{"compound": "Hf2Te", "space_group": "C2/m", "method": "r2SCAN meta-GGA", "shortest bond length from Hf to its first coordination sphere [Å]": 2.900, "first-shell Hf bond distance (max.) [Å]": 3.752}